First-principles data

Within HSE06 + spin-orbit coupling, n-type conduction in trigonal Pt$_{2}$TlS$_{3}$ [P$\bar{3}$m1, no. 164] is found to have a thermoelectric power (TEP) at 600 K with doping of 1e+18 per cubic centimetre of -679 μV/K, a thermoelectric power (TEP) at 600 K with doping of 1e+19 per cubic centimetre of -480 μV/K, a thermoelectric power (TEP) at 600 K with doping of 1e+20 per cubic centimetre of -285 μV/K and a thermoelectric power (TEP) at 600 K with doping of 1e+21 per cubic centimetre of -106 μV/K.